Computed values

r2SCAN gives ScHf<sub>9</sub>N<sub>12</sub> (C2/m, No. 12) a magnetic moment per formula unit of 0.00 μB.
r2SCAN+rVV10 gives Ni<sub>3</sub>Fe (P6<sub>3</sub>/mmc, No. 194) a magnetic moment per formula unit of 5.25 μB.
PBE0 predicts that Sr2HfO4 (P42/ncm) has a magnetic moment per formula unit of 0.00 μB.
r2SCAN gives NiZn<sub>6</sub>Al<sub>6</sub>Ge<sub>4</sub>P<sub>12</sub> (I-43m, No. 217) a magnetic moment per formula unit of 0.00 μB.
HSE06 gives Ti3SnO8 (P2) a magnetic moment per formula unit of 0.00 μB.
r2SCAN gives Zr<sub>3</sub>MoRuGa (P3m1, No. 156) a magnetic moment per formula unit of 0.00 μB.
r2SCAN predicts that Li6Cu7 (R-3m) has a magnetic moment per formula unit of 0.00 μB.
r2SCAN+rVV10 predicts that CaZn7O8 (P3m1) has a magnetic moment per formula unit of 0.00 μB.
r2SCAN+U predicts that Fe<sub>12</sub>O<sub>13</sub> (P1, No. 1) has a magnetic moment per formula unit of 0.00 μB.
r2SCAN gives Sc<sub>3</sub>NiSi<sub>5</sub> (Cmmm, No. 65) a magnetic moment per formula unit of 0.00 μB.
r2SCAN gives KPdRhF<sub>6</sub> (P4mm, No. 99) a magnetic moment per formula unit of 0.00 μB.
WC predicts that MnFePtAl (F-43m, No. 216) has a magnetic moment per formula unit of 4.04 μB.
r2SCAN gives Cs2LiAg3F12 (R-3) a magnetic moment per formula unit of 0.00 μB.
r2SCAN+U predicts that wolframite-type gallium tantalate (P2/c, No. 13) has a magnetic moment per formula unit of 0.00 μB.
r2SCAN+rVV10 gives AuTaWTe<sub>5</sub> (P-1, No. 2) a magnetic moment per formula unit of 0.00 μB.
HSE06 gives La<sub>4</sub>VP<sub>2</sub>Se (P2/m, No. 10) (remark: not the ground state) a magnetic moment per formula unit of 4.23 μB.